Calculated properties

- SrBiO3 [R3], holes: HSE06 + SOC (remark: The holes are so heavy that they may hop rather than move in bands, which the calculation assumes) maximum PF/τ at 300 K 14 ×10¹⁰ W/(m K² s), maximum PF/τ at 600 K 14 ×10¹⁰ W/(m K² s), maximum PF/τ at 900 K 13 ×10¹⁰ W/(m K² s)
- Zn2BeCl6 [C2/c]: r2SCAN+rVV10 shifted to the HSE06 gap long-wavelength refractive index 1.72, ε_∞ 2.94, n(589 nm) 1.74, birefringence in the long-wavelength limit 0.029, Δn(589 nm) 0.030, Abbe value 46